Q: What does DFT-r2SCAN give for Ti9Hg3CN2 (P-3m1, No. 164)?
A: The volume of the unit cell is 218.3 Å³ and the number of formula units Z is 1.

Task: estimate the SevenNet-l3i5 (machine-learned potential) result for ordered LiCd0.5Zn0.5F3 (R3, No. 146).
Answer: volume of the unit cell (hexagonal axes) 353.5 Å³ and number of atoms in the cell 30

Q: What does r2SCAN+rVV10 give for Dy4InSe3 (I4/mmm)?
A: The volume of the unit cell (Z = 2) is 397.4 Å³ and the volume per atom is 24.84 Å³.

Task: estimate the DFT-r2SCAN result for Ti3Ni4Bi2Sb2 (I-42m, No. 121).
Answer: volume of the unit cell 416.5 Å³ and number of formula units Z 2